Within r²SCAN, Sr2HfAlO6 (space group Fm-3m) is found to have a lowest optical phonon at the zone centre (negative if imaginary) of 94.76 cm⁻¹, a mean linear thermal expansion coefficient at 300 K of 7.701 10⁻⁶/K, a mean Grüneisen parameter at 300 K of 1.453, a heat capacity at constant pressure at 300 K of 204.7 J/(mol K) and an entropy at 298.15 K of 221.6 J/(mol K).

Within r²SCAN, Ti5Mn4Co (space group P4/mmm) is found to have an energy above hull of 6 meV/atom, a cohesive energy of 4.29 eV/atom, a states at Fermi level of 0.72 per eV per atom, an unenhanced Sommerfeld coefficient of 17.0 mJ/(mol K²) and a density of 6.40 g/cm³.

Within PBEsol+DMFT, corundum vanadium trioxide (V2O3) (space group R-3c) (biaxially strained by -3% in the (10-10) plane) is found to have an electronic heat capacity coefficient γ of 31.690 mJ/(mol K²).

LaCoAg (space group C2/m) was studied in r²SCAN, where its energy above hull equals 134 meV/atom, its cohesive energy equals 3.89 eV/atom, its states at Fermi level equals 0.55 per eV per atom, its unenhanced Sommerfeld coefficient equals 3.93 mJ/(mol K²) and its density equals 7.78 g/cm³.

Ca2DyTaO6 (space group Pc) was studied in a learned potential, harmonic, at constant volume, without any electrons' part, on a structure that the potential relaxed and DFT didn't, where its harmonic heat capacity at 298 K by a learned potential equals 197 J/(mol K).

(H3O)4HfRuF12 (space group P-1) was studied in a learned potential, harmonic, at constant volume, without any electrons' part, on a structure that the potential relaxed and DFT didn't, where its harmonic heat capacity at 298 K by a learned potential equals 426 J/(mol K).

Ti4PdCu (space group P4/mmm) was studied in PBEsol+DMFT, where its electronic heat capacity coefficient γ equals 6.966 mJ/(mol K²).

Within r²SCAN, BaSc(PO4)2 (space group P-3m1) is found to have an energy above hull of 97 meV/atom, a cohesive energy of 5.83 eV/atom, a states at Fermi level of 0.49 per eV per atom, an unenhanced Sommerfeld coefficient of 13.9 mJ/(mol K²) and a density of 3.45 g/cm³.

LaMg2Zn (space group Cmcm) was studied in r²SCAN, where its energy above hull equals 37 meV/atom, its cohesive energy equals 2.42 eV/atom, its states at Fermi level equals 0.69 per eV per atom, its unenhanced Sommerfeld coefficient equals 6.56 mJ/(mol K²) and its density equals 4.24 g/cm³.

Ni6RuPt (space group P4/mmm) was studied in r²SCAN, where its energy above hull equals 57 meV/atom, its cohesive energy equals 4.97 eV/atom, its states at Fermi level equals 1.04 per eV per atom, its unenhanced Sommerfeld coefficient equals 19.68 mJ/(mol K²), its density equals 11.43 g/cm³ and its formation energy with spin-orbit coupling equals 0.014 eV/atom.

Within r²SCAN+rVV10, a-GeAsSe (atomic ratio Ge:As:Se = 14:8:78) (remark: a learned potential made the glass) is found to have a vibrational entropy at 300 K of 5.04 k_B per atom and a zero-point energy of 26.8 meV/atom.

La2CuIn8 (space group P4/mmm) was studied in r²SCAN, where its energy above hull equals 17 meV/atom, its cohesive energy equals 3.25 eV/atom, its states at Fermi level equals 0.41 per eV per atom, its unenhanced Sommerfeld coefficient equals 10.6 mJ/(mol K²) and its density equals 7.48 g/cm³.

Within r²SCAN, quasi-harmonic to first order, at constant pressure, with the electrons' part, if any, ScHfInN (space group P-6m2) is found to have a heat capacity at constant pressure at 300 K by r2SCAN of 88.0 J/(mol K).

YCo4Al (space group F-43m) was studied in r²SCAN, where its energy above hull equals 122 meV/atom, its cohesive energy equals 4.58 eV/atom, its states at Fermi level equals 1.12 per eV per atom, its unenhanced Sommerfeld coefficient equals 15.84 mJ/(mol K²) and its density equals 6.98 g/cm³.

HfZrNi2Si4 (space group P4mm) (at p = 6 GPa) was studied in PBEsol+DMFT, where its electronic heat capacity coefficient γ equals 10.536 mJ/(mol K²).

NbCuNi (space group Pma2) was studied in PBEsol+DMFT, where its electronic heat capacity coefficient γ equals 13.281 mJ/(mol K²).

orthorhombic calcium hafnium oxide (CaHfO3) was studied in r²SCAN, where its isochoric heat capacity (50 K) equals 15.5 J/(mol K), its isochoric heat capacity (100 K) equals 44.0 J/(mol K), its isochoric heat capacity (200 K) equals 81.5 J/(mol K), its isochoric heat capacity (298 K) equals 99.5 J/(mol K), its isochoric heat capacity (600 K) equals 117.0 J/(mol K) and its isochoric heat capacity (1000 K) equals 122.0 J/(mol K).

PdSn with bismuth occupying 1 out of 12 tin sites was studied in r²SCAN, where its volume change on forming from the elements equals -8.87 %, its heat of formation equals -0.5423 eV/atom and its energy above competing phases equals 0.0103 eV/atom.

VAu (space group P4/nmm) (at p = 16 GPa) was studied in PBEsol+DMFT, where its electronic heat capacity coefficient γ equals 13.444 mJ/(mol K²).

Within r²SCAN, YPtSb (yttrium platinum antimonide) (space group Pnma) is found to have an energy above hull of 158 meV/atom, a cohesive energy of 5.31 eV/atom, a states at Fermi level of 0.24 per eV per atom, an unenhanced Sommerfeld coefficient of 1.74 mJ/(mol K²), a density of 10.24 g/cm³ and a formation energy with spin-orbit coupling of -1.178 eV/atom.

Within PBEsol+DMFT, CrFeIr2 (space group P2/m) is found to have an electronic heat capacity coefficient γ of 13.456 mJ/(mol K²).

Within r²SCAN, MnPd5Bi (space group P4/mmm) is found to have an energy above hull of 17 meV/atom, a cohesive energy of 4.03 eV/atom, a states at Fermi level of 0.34 per eV per atom, an unenhanced Sommerfeld coefficient of 5.67 mJ/(mol K²), a density of 10.93 g/cm³ and a formation energy with spin-orbit coupling of -0.293 eV/atom.

VPt3 (space group Pm-3m) (+1% biaxial strain in the (001) plane) was studied in PBEsol+DMFT, where its electronic heat capacity coefficient γ equals 41.64 mJ/(mol K²).

Within r²SCAN+rVV10, Sr6GaN (space group C2/m) is found to have an energy above hull of 85 meV/atom, a cohesive energy of 2.75 eV/atom, a states at Fermi level of 0.66 per eV per atom, an unenhanced Sommerfeld coefficient of 12.40 mJ/(mol K²) and a density of 3.26 g/cm³.

Within PBEsol+DMFT, the (100) surface of RuWO5 (space group Pmma) (7.7 Å film) is found to have an electronic heat capacity coefficient γ of 7.651 mJ/(mol K²).

Within r²SCAN+rVV10, GeO (germanium(II) oxide) (space group Pca21) is found to have an isochoric heat capacity (50 K) of 8.8 J/(mol K), an isochoric heat capacity (100 K) of 19.8 J/(mol K), an isochoric heat capacity (200 K) of 33.8 J/(mol K), an isochoric heat capacity (298 K) of 40.8 J/(mol K), an isochoric heat capacity (600 K) of 47.2 J/(mol K) and an isochoric heat capacity (1000 K) of 48.8 J/(mol K).

MnFe2Co8Ni (space group Cmm2) was studied in PBEsol+DMFT, where its electronic heat capacity coefficient γ equals 133.9 mJ/(mol K²).

Zr3V3C5N (space group P4/mmm) was studied in PBEsol+DMFT, where its electronic heat capacity coefficient γ equals 40.00 mJ/(mol K²).

Within PBEsol+DMFT, a film, in (100) orientation, of Ni5Ge (thickness t ≈ 11 Å) is found to have an electronic heat capacity coefficient γ of 38.436 mJ/(mol K²).

Measurements on Te (P3121) find a cohesive energy of 196.7 kJ/mol (standard enthalpy of atomisation). Measurements on Te (amorphous) find a formation enthalpy of 2.7 kcal/mol (298 K, amorphous precipitate). Measurements on Te (hcp) find a density of 6240 kg/m³. Within r²SCAN+rVV10, Te (tellurium) (space group Cmmm) is found to have an energy above hull of 127 meV/atom, a cohesive energy of 2.38 eV/atom, a states at Fermi level of 0.49 per eV per atom, an unenhanced Sommerfeld coefficient of 1.15 mJ/(mol K²), a density of 6.17 g/cm³ and a formation energy with spin-orbit coupling of 0.120 eV/atom.

LaSc2Cu4Al (space group R-3m) was studied in r²SCAN, where its energy above hull equals 87 meV/atom, its cohesive energy equals 4.13 eV/atom, its states at Fermi level equals 0.63 per eV per atom, its unenhanced Sommerfeld coefficient equals 11.92 mJ/(mol K²) and its density equals 5.70 g/cm³.

Within r²SCAN, Mn3C2 (space group R-3c) is found to have an energy above hull of 61 meV/atom, a cohesive energy of 4.99 eV/atom, a states at Fermi level of 0.24 per eV per atom, an unenhanced Sommerfeld coefficient of 2.85 mJ/(mol K²) and a density of 6.57 g/cm³.